## C17H16N2 (space group P-1, #2), S substituting for N (S_N), site 2i at 0.17 0.87 0.19
HSE results
(+/0) CTL above the VBM: 0.84 eV
(+/0) CTL below the CBM: 2.74 eV
(0/-) CTL above the VBM: 3.37 eV
(0/-) CTL below the CBM: 0.21 eV

## Zr2IrP (space group P2_1/m, #11)
r²SCAN results
interband part of Im ε(ω) at a photon energy of 3 eV: 16
interband part of Im ε(ω) at a photon energy of 5 eV: 12

## Sc3Am(BO3)4 (space group C2, #5)
r²SCAN results
hull distance: 6 meV/atom
cohesion energy: 6.87 eV/atom
mass per unit volume: 4.65 g/cm3
spin-orbit-corrected formation energy per atom: -3.214 eV/atom

## Sr3CaSb2S (space group Immm, #71)
r2SCAN+rVV10 results
C44: 17.8 GPa
C55: 16.9 GPa
C66: 17.1 GPa